Simulation summary

According to r2SCAN+rVV10, GaAlTe2 (P-6m2) has a cell volume V of 246.6 Å³, a number of formula units Z of 2 and a volume per atom of 30.83 Å³.
According to DFT (r2SCAN), orthorhombic NiGe (Pnma, #62) has a cell volume V of 106.3 Å³, a number of atoms in the cell of 8 and a volume per atom of 13.29 Å³.